{"compound": "orthorhombic barium strontium zinc oxide BaSrZnO3", "space_group": "Cmcm", "method": "r2SCAN", "band-gap shift per unit pressure [meV/GPa]": 88.4, "calculated band-gap deformation potential dE_g/d ln V [eV]": -4.00, "calculated change in the smallest direct energy gap per unit volumetric strain [eV]": -4.00, "bulk modulus (K) [GPa]": 45.3}
{"compound": "tetragonal Pt-Al-Pb compound PtAl4Pb", "space_group": "P4/mmm", "method": "LDA", "average DOS within approximately ±0.2 eV of the Fermi level [states/eV per atom]": 0.282}
{"compound": "CdTaNi2", "space_group": "P4/mmm", "method": "r2SCAN", "volumetric mass density [g/cc]": 11.47, "mean distance to the closest neighbouring atom [Å]": 2.622, "unit-cell edge length a [Å]": 3.104, "unit-cell parameter c [Å]": 6.172, "mean distance d_avg of the 14 nearest atoms from the Cd site [Å]": 2.944}
{"compound": "cubic cobalt antimony sulfide (CoSbS)", "space_group": "P213", "method": "a model fitted to full electron-phonon transport (PBEsol, on bands fitted to HSE06's, with spin-orbit coupling)", "maximum p-type power factor (direction-averaged, from a model fitted to full matrix elements) [μW/(cm K²)]": 51}
{"compound": "Ag3Al2F9", "space_group": "R-3c", "method": "r2SCAN", "number of electrons in occupied 4d states per Ag atom": 10, "Ag 4d-band center vs. VBM (occupied states) [eV]": -0.35, "number of electrons in occupied 3p states per Al atom": 0.5, "Al 3p-band center vs. VBM (occupied states) [eV]": -4.86, "number of electrons in occupied 2p states per F atom": 5.7, "F 2p-band center vs. VBM (occupied states) [eV]": -3.66}
{"compound": "rhombohedral ordered Sn0.5Ge0.5Te", "space_group": "R3m", "system": "Ge-site vacancy", "method": "HSE06", "(0/-) acceptor level above the valence band [eV]": 0.00, "(0/-) acceptor level below the conduction band [eV]": 0.28, "(-/2-) double acceptor level above the valence band [eV]": 0.03, "(-/2-) double acceptor level below the conduction band [eV]": 0.25}
{"compound": "tetragonal Li2GeMoN4", "space_group": "I-4", "method": "PBEsol", "effective mass of electrons [m0]": 0.59}
{"compound": "rhombohedral Cs2CdSe2O6", "space_group": "R-3m", "method": "r2SCAN", "mean Bader atomic volume of cesium [Å3]": 31.9, "mean Bader atomic volume of cadmium [Å3]": 14.9, "mean Bader atomic volume of selenium [Å3]": 15.1, "mean Bader atomic volume of oxygen [Å3]": 16.1}
{"compound": "SiTe2", "system": "Sn substituting for Si in a sheet, 1 in 8", "method": "PBEsol", "calculated widest gap in the density of states around E_F [eV]": 0.856, "calculated HOMO-LUMO energy gap ΔE_HL [eV]": 0.856}
{"compound": "S in place of As or P at the interface of In0.5Al0.5As on InP(001)", "system": "0.72×10¹⁴ per cm²", "method": "r2SCAN", "E_seg (relative to bulk InP) [eV]": 0.01, "E_seg (relative to bulk In0.5Al0.5As) [eV]": -0.07}
{"compound": "monoclinic TeSe2", "space_group": "C2", "method": "r²SCAN+rVV10", "electron DOS mass m_de [m0]": 0.25, "N_c at 300 K [cm⁻³]": 3.2e+18, "spacing of the two lowest CBs [eV]": 1.56, "effective mass of holes [m0]": 0.31, "valence-band density-of-states effective mass [m0]": 1.9, "effective valence band density of states (300 K) [cm⁻³]": 6.7e+19}
{"compound": "tetragonal gallium aluminum arsenide Ga2AlAs3", "space_group": "I-4m2", "system": "at 1.5 GPa", "method": "PET-OMat-S+D3(BJ) (machine-learned potential)", "volume per atom [Å³/atom]": 22.4}
{"compound": "tetragonal UCs2I2Br4", "space_group": "I4/mmm", "method": "HSE06", "largest absolute integrated magnetization in any U atomic sphere [Bohr magnetons]": 1.93}
{"compound": "Ag2VO2(AsO4)", "space_group": "P-1", "method": "r²SCAN shifted to the HSE06 gap", "refractive index at 589 nm for light polarized at 30° to b": 2.14, "n(589 nm) at 32° from the a axis": 2.22, "RI at 589 nm (close to the ab-plane normal)": 2.36}
{"compound": "rhombohedral La-Th-Pu compound La2Th2Pu", "space_group": "R-3m", "method": "r2SCAN", "volumetric mass density [g/cc]": 9.79, "signed distance to the hull of all other phases (positive above) [meV per atom]": 27, "atomization energy per atom [eV/atom]": 4.58, "density of states at the Fermi level [per eV per atom]": 1.30}
{"compound": "tetragonal neodymium bismuth oxide Nd2BiO2", "space_group": "I4/mmm", "method": "r2SCAN", "V_zz(Bi) [×10²¹ V/m²]": -82.4, "Bi quadrupolar asymmetry parameter η_Q": 0.00, "modulus of the bismuth nuclear quadrupole coupling e²Qq/h [MHz]": 840, "highest nuclear quadrupole resonance frequency of bismuth [MHz]": 140, "V_zz(O) [×10²¹ V/m²]": 0.87, "O quadrupolar asymmetry parameter η_Q": 0.00}
{"compound": "monoclinic Sc-Ag-Ga compound Sc4Ag3Ga2", "space_group": "C2/m", "method": "r2SCAN", "electronic DOS at the Fermi energy [per eV per atom]": 0.66}
{"compound": "triclinic C10H28Co2N2O18", "space_group": "P-1", "method": "r²SCAN+U+rVV10", "stiffness coefficient c45 [GPa]": -1.6, "stiffness coefficient c46 [GPa]": 0.3, "stiffness coefficient c56 [GPa]": 0.1}
{"compound": "perovskite neodymium scandate", "system": "at 600 K", "method": "r2SCAN", "intragranular κ_lat along the a axis (grain size 100 nm) [W m-1 K-1]": 2.0, "phonon thermal conductivity in the b direction inside one 100 nm grain [W m-1 K-1]": 2.1, "lattice contribution to the thermal conductivity along c within one grain of size 100 nm [W m-1 K-1]": 2.2}
{"compound": "cubic Ti-Co-Ni-Sn compound TiCoNiSn", "space_group": "F-43m", "method": "r2SCAN", "plasma energy ħω_p [eV]": 1.66, "rms electron group velocity at E_F [×10⁵ m/s]": 1.77, "interconnect figure of merit ρλ [×10⁻¹⁶ Ω m²]": 36.9}
{"compound": "Na2Cu2B12O21", "space_group": "C2/c", "method": "r2SCAN", "spacing between the uppermost valence band and the next one of like spin [eV]": 0.00}
{"compound": "rhombohedral V-Mo compound VMo7", "space_group": "R-3m", "method": "r2SCAN", "ε_2^inter(3 eV)": 24, "ε_2^inter(5 eV)": 18}
{"compound": "Immm LiC(011)/I-42d CuInSe2(101), fit 2", "method": "r²SCAN+rVV10", "interfacial work of separation [J/m^2]": 0.559, "closest atomic contact across the interface [Å]": 1.88, "interface dipole [eV]": -1.27}
{"compound": "Zr2Si", "space_group": "P-62m", "system": "(10-10) surface, 12.7 Å film", "experiment": "bulk Zr2Si (tetragonal, I4/mcm): band gap = 0 eV (metallic, no gap)", "method": "HSE06", "calculated band gap [eV]": 0.00}
{"compound": "trigonal SnZrS3Te", "space_group": "P3m1", "method": "r²SCAN+rVV10", "lowest q = 0 optical phonon frequency ν_opt (minus sign if imaginary) [cm-1]": 22.55}
{"compound": "monoclinic Ta-Nb-Ru-Co compound Ta2Nb2Ru5Co", "space_group": "Cm", "system": "Cm order with 60% unlike pairs", "method": "r2SCAN", "volume per atom [Å³/atom]": 15.0}
{"compound": "Mn3CrO6", "space_group": "R-3", "method": "HSE06", "largest absolute integrated magnetization in any Mn atomic sphere [Bohr magnetons]": 3.39, "largest absolute integrated magnetization in any Cr atomic sphere [Bohr magnetons]": 2.47}
{"compound": "orthorhombic vanadium rhenium oxide VRe2O9", "space_group": "Cmc21", "method": "r²SCAN+U+rVV10", "E_above_hull [meV per atom]": 0.0, "volumetric mass density [g/cc]": 5.27, "spin-orbit-corrected formation energy per atom [eV/atom]": -1.891}
{"compound": "monoclinic CrKAs2OSe6", "space_group": "C2", "method": "r²SCAN+rVV10", "electron DOS mass m_de [m0]": 1.3, "N_c at 300 K [cm⁻³]": 3.7e+19, "gap to the next-higher conduction band in the same spin channel [eV]": 0.07, "effective mass of holes [m0]": 3.3, "valence-band density-of-states effective mass [m0]": 3.4, "effective valence band density of states (300 K) [cm⁻³]": 1.6e+20}
{"compound": "monoclinic barium ruthenium oxide Ba2Ru3O10", "space_group": "C2/m", "method": "r2SCAN", "incompressibility [GPa]": 116}
{"compound": "triclinic C24H28B2CaN16O2", "space_group": "P-1", "method": "r²SCAN+rVV10 shifted to the HSE06 gap", "refractive index at 589 nm for light polarized at 40° to b": 1.68, "n(589 nm) at 50° from the a axis": 1.69, "refractive index n for 589 nm light polarised at 35° to the c axis": 1.73}
{"compound": "monoclinic calcium copper silicide CaCuSi2", "space_group": "P21/m", "method": "r2SCAN", "shear modulus [GPa]": 58.5, "elastic modulus [GPa]": 143, "ν": 0.22, "volumetric mass density [g/cc]": 3.76, "bulk modulus (K) [GPa]": 82.8, "universal anisotropy factor A_U": 0.38}